{"compound": "B2AlAsSb2", "space_group": "P3m1", "system": "(11-20) slab, 7.6-Å-thick slab", "method": "HSE06+D3(BJ)", "surface ionization energy [eV]": 5.30}
{"compound": "Zr2B2S", "space_group": "R-3m", "method": "PBEsol", "resistivity at 300 K of a square wire 8 nm wide [μΩ cm]": 26.4}
{"compound": "Be2GeSe4", "space_group": "I-4", "method": "r2SCAN", "Fröhlich coupling α of the electrons": 0.43, "binding of the electrons' large polaron [meV]": 19.1, "Fröhlich coupling α of the holes": 0.51, "binding of the holes' large polaron [meV]": 22.8, "electronic permittivity behind the polarons": 6.97, "static permittivity behind the polarons": 9.3}
{"compound": "HfHgZn intermetallic", "space_group": "P63/mmc", "method": "r2SCAN", "volume [Å³ per atom]": 18.5}